| Crystal | Symmetry | Theory | Remark | Result |
|---|---|---|---|---|
| Ni₂PdF₈ | C2/m | r2SCAN+U | - | mean-field transition temperature TMF 62 K; θCW -57 K |
| Fr2CoO3 | Cmcm | r²SCAN | - | mean-field transition temperature TMF 1040 K; θCW -1050 K; magnon band width 118 meV; speed of the fastest magnons 54 km s⁻¹; magnon velocity (minimum) 6.0 km s⁻¹ |
| Na₂Ni₂TiS₄ | C2/m | r²SCAN | - | mean-field transition temperature TMF 380 K; magnon band width 511 meV |
| Fe2P2O7 | P-1 | r2SCAN+U | - | mean-field transition temperature TMF 22 K; θCW 0.17 K |
| V4GaSnN2 | P-6m2 | r²SCAN | - | mean-field transition temperature TMF 807 K; θCW -636 K; magnon band width 452 meV |
| GdBi₂O₄I | P4/mmm | r²SCAN | - | mean-field transition temperature TMF 1.3 K; θCW -3.0 K; magnon band width 0.098 meV; speed of the fastest magnons 0.033 km s⁻¹ |
| Y₂Fe₃CoSi₄ | P4̄m2 | r²SCAN | - | mean-field transition temperature TMF 1140 K; θCW 1090 K; magnon band width 550 meV |
| MgCo₃In₂ | P4/mmm | r²SCAN | With all its spins parallel, the crystal lies 53 meV per spin above this order in r2SCAN, which is far less than in the model. So its spins don't follow the model, and none of these values can be relied on | mean-field transition temperature TMF 418 K; θCW -845 K; magnon band width 364 meV; speed of the fastest magnons 120 km s⁻¹ |
| C₈H₅CuN₇O₂ | P1̄ | r2SCAN+rVV10 | - | mean-field transition temperature TMF 69 K; θCW 69 K; magnon band width 72 meV |
| RbSrPdF6 | Imma | r²SCAN | - | mean-field transition temperature TMF 302 K; θCW -325 K; magnon band width 150 meV; speed of the fastest magnons 90 km s⁻¹ |
| YCu₄Co₃O₁₂ | Im3̄ | r²SCAN | - | mean-field transition temperature TMF 673 K |